Ba2WO5 (Pnma), (101) surface, ending in 2 O over Ba | r²SCAN | surface energy γ 0.5 J/m^2
YMgAg2 (Fm-3m) | r²SCAN | average volume per atom 21 Å³/atom
cesium thallium selenide CsTl₃Se₂ (#12) | HSE06 | calculated Eg 1.0 eV
elemental silicon-I, substitutional Pd dopant (Pd_Si) | HSE06 | spin magnetic moment in the +2 charge state 0 Bohr magnetons | spin magnetic moment in the +1 charge state 1 Bohr magnetons
potassium indium rhodium oxide K₃In₂RhO₆ (#12) | r²SCAN | first-neighbor distance r(Rh–O) 2.11 Å | first-neighbor distance r(In–O) 2.21 Å | first-neighbor distance r(K–O) 2.65 Å
δ′-SrSiO3 (P21/c) | r²SCAN | net magnetization 0.0 μB/atom
Co3Ga2 (P4/mmm) | r²SCAN | shear modulus 72.5 GPa | Young's modulus of elasticity 192 GPa | Poisson's ratio ν 0.32 | theoretical density 9.06 g/cm3 | bulk modulus (K) 182 GPa | universal anisotropic index 2.9
AlGaMgTe₂Se₂ (#1) | r²SCAN+rVV10 | vib. free energy (50 K) 31 meV/atom | vib. free energy (100 K) 26 meV/atom | vib. free energy (200 K) 4 meV/atom | vib. free energy (298 K) -28 meV/atom | vib. free energy (600 K) -170 meV/atom | vib. free energy (1000 K) -417 meV/atom
ScHfNiIr (F-43m) | r²SCAN | density of states at the Fermi energy including spin-orbit interaction 0.62 per eV per atom | cohesive energy Ec including the spin-orbit interaction 6.04 eV per atom
K₂NaAlBi₂ intermetallic (#72) | r²SCAN+rVV10 | principal EFG component Vzz at the Bi site -37.6 ×10²¹ V/m² | asymmetry parameter η of the Bi EFG tensor 0.03 | Bi NQCC (absolute value) 384 MHz | position of the highest-frequency peak in the bismuth NQR spectrum 64.0 MHz
cesium cerium samarium sulfide Cs₂CeSm₂S₆ (#12) | r²SCAN+rVV10 | number of 3p electrons per sulfur atom in filled states 4.8 | centroid of the occupied S 3p PDOS (E_VBM = 0) -1.15 eV
CuZn2IrO6 (P21/c) | r²SCAN+U | bare plasma frequency ωpl 0.28 eV | rms Fermi velocity ⟨v_F²⟩^(1/2) 1.07 ×10⁵ m/s | figure of merit ρ0λ 794 ×10⁻¹⁶ Ω m² | minimum plasma frequency 0.18 eV | maximum Drude plasma frequency 0.34 eV | ρλ product along the best axis 588 ×10⁻¹⁶ Ω m²
palladium sulfide Pd₂S (#115), ISPIN = 1 | r²SCAN+rVV10 | theoretical density 8.19 g/cm3 | E_coh 4.15 eV per atom | DOS at the Fermi level 0.216 per eV per atom
Er₂RuIr intermetallic (#123), (102) face | r²SCAN | WF 3.8 eV
strontium calcium rhodium silicide SrCaRhSi (#160) | r²SCAN+rVV10 | small-sphere absorption in water over the 400–700 nm range 37 μm²/μm³ | small-sphere absorption in water over the 700–1350 nm range 7.5 μm²/μm³
rock-salt PbSe (Fm-3m), -1.2% biaxial strain in the (110) plane | vdW-DF2 | frequency of the lowest Γ-point optical mode (negative values denote imaginary frequencies) -25.52 cm⁻¹